Computed values

CaAuBi [P6_3mc, hexagonal] by PBEsol => unit cell volume 152.4 Å³, number of atoms in the cell 6
ScRu2Be [Fm-3m, cubic] by r2SCAN => conventional cell volume 215.8 Å³, number of atoms in the cell 16, volume per atom 13.49 Å³
Ba3SrCaO5 [Cm, monoclinic] by vdW-DF3-opt2 => cell volume 379.2 Å³, number of formula units Z 2
Ca3Te2Se [Immm, orthorhombic] by r2SCAN => volume of the unit cell 364.0 Å³, number of formula units Z 2
RuO2 [P4_2/mnm, tetragonal] by GFN1-xTB (tight binding) => unit cell volume (Z = 2) 63.30 Å³
MnTiAsSb [P3m1] by MACE-MPA-0 (machine-learned potential) => cell volume (4 atoms) 75.60 Å³, volume per atom 18.90 Å³
In4Sn4BiSb3 [P3m1, trigonal] by r2SCAN => cell volume 357.5 Å³, number of atoms in the cell 12
Ba2Ag5BiSe3S3 [Cm, monoclinic] by BEEF-vdW => unit cell volume 734.1 Å³, number of atoms in the cell 28, volume per atom 26.22 Å³
BaPtTeO6 [P312, trigonal] by PBE => cell volume (9 atoms) 143.3 Å³
WNi3In2 [P4/mmm, tetragonal] by SCAN+rVV10 => volume of the unit cell (Z = 1) 84.48 Å³
KAuO2 [Cmcm] by MACE-MPA-0 (machine-learned potential) => cell volume V (16 atoms) 335.8 Å³
CaAl2Si2-type BaCd2As2 by PBE => unit cell volume 141.5 Å³, number of atoms in the cell 5, volume per atom 28.30 Å³